Formula; Symmetry; Case; Theory; Result
F6 Mg1 Sn1; No. 148; element: Sn; r2SCAN, harmonic; "lowest optical phonon at Γ (negative if imaginary) by r2SCAN 111 cm⁻¹; highest phonon at Γ without the LO shift by r2SCAN 628 cm⁻¹; lowest phonon among the waves that double the cell (negative if imaginary) by r2SCAN 65 cm⁻¹; most imaginary phonon (negative, or 0 if there is none) by r2SCAN 0 cm⁻¹; top of the phonon spectrum by r2SCAN 667 cm⁻¹; mean phonon frequency by r2SCAN 304 cm⁻¹"
La2 S3; No. 12; neutral interstitial S, cell size N_atoms = 30; DFT-r2SCAN; largest shift of a host atom 1.176 Å
Fe2 La2 S5; No. 36; at a temperature of 300 K; DFT-r2SCAN; "frequency below which heat is carried in 100 nm grains (50%) 49 cm-1; frequency below which heat is carried in 100 nm grains (90%) 159 cm-1"
Al2 La5 Se2; No. 64; -; r2SCAN+rVV10; states at the Fermi level 0.92 per eV per atom
Er1 Ni1 Si2; No. 63; -; DFT-r2SCAN; "unscreened plasma energy of free electrons 4.88 eV; least unscreened plasma energy over polarisations 3.96 eV; lowest plasmon 17.42 eV; sunlight absorbed by an opaque piece 46 %; daylight through a 10 nm film 26 %; width of hyperbolic range 0.00 eV"
Ba1 Cl4 Zn1; No. 60; (001) slab, 6.8 Å slab; DFT-PBEsol; surface energy 0.16 J/m²
CaMg3Ga4; P4/mmm; -; DFT-r2SCAN; "plasma frequency 6.51 eV; rms Fermi velocity 10.4 ×10⁵ m/s; resistivity times mean free path 12.8 ×10⁻¹⁶ Ω m²; lowest plasma frequency 6.16 eV; highest plasma frequency 6.67 eV; resistivity times mean free path along best axis 12.8 ×10⁻¹⁶ Ω m²"
Ag2 B2 Hf1 O6; No. 12; -; DFT-r2SCAN; "nearest neighbours (B–O) 1.36 Å; nearest neighbours (Hf–O) 2.05 Å; nearest neighbours (Ag–O) 2.55 Å"